{"compound": "AgNiAuO4", "space_group": "#74", "method": "r2SCAN+U", "principal EFG component V_zz at the Ag site [×10²¹ V/m²]": -4.35, "principal EFG component V_zz at the Ni site [×10²¹ V/m²]": 6.58, "Ni-site field-gradient asymmetry parameter": 0.12, "unsigned quadrupole coupling constant (QCC) of Ni [MHz]": 25.8, "highest Ni NQR frequency [MHz]": 12.9}
{"compound": "La2Rh4GeP3", "space_group": "#115", "method": "r2SCAN", "D_calc [g/cm³]": 8.20}
{"compound": "SnWO5", "space_group": "#5", "system": "+2% [010] uniaxial strain", "method": "PBEsol", "orientationally averaged effective hole mass (harmonic average) [m₀]": 2.996, "strain energy per atom [meV per atom]": 1.787, "tension-positive uniaxial stress [GPa]": 2.660}
{"compound": "Li2Mg2(SO4)3", "space_group": "#60", "system": "vacancy on the oxygen sublattice (V(O)), Wyckoff position 8d at (0.18, 0.17, 0.74)", "method": "DD-RSH-CAM", "remark": "further charges may be stable", "(2+/0) thermodynamic transition level above the valence band edge [eV]": 3.91, "(2+/0) thermodynamic transition level below the conduction band edge [eV]": 7.14}
{"compound": "Rb3Mn2PdCl9", "space_group": "P-3m1", "method": "r2SCAN+U+rVV10", "electron occupation of the 4p subshell per rubidium atom": 6.0, "occupied Rb 4p band centre relative to the VBM [eV]": -9.29, "electron occupation of the 3d subshell per manganese atom": 5.2, "occupied Mn 3d band centre relative to the VBM [eV]": -2.91, "electron occupation of the 4d subshell per palladium atom": 8.7, "occupied Pd 4d band centre relative to the VBM [eV]": -1.88}
{"compound": "KCuS", "space_group": "Pnma", "system": "S vacancy, in the growth that favours it most", "method": "r2SCAN+rVV10 with HSE06 band edges", "remark": "further charges may be stable", "formation energy at the VBM for charge state +1 [eV]": 2.01, "formation energy at the VBM for charge state 0 [eV]": 2.53}
{"compound": "InBPAs", "space_group": "#25", "method": "PET-OMAD-S (machine-learned potential)", "volume per atom [Å^3/atom]": 18.6}
{"compound": "InGa3Al4P8", "space_group": "R3m", "method": "r2SCAN", "minimum optical phonon frequency ω_min at the Γ point (imaginary modes negative) [cm^-1]": 39.86, "lattice thermal conductivity at 300 K, averaged over x, y and z [W/m·K]": 33.95, "phonon thermal conductivity κ_ph in the plane normal to c at 300 K [W/m·K]": 41.46, "direction-averaged lattice contribution to the thermal conductivity at 300 K with every element isotopically pure [W/m·K]": 34.50}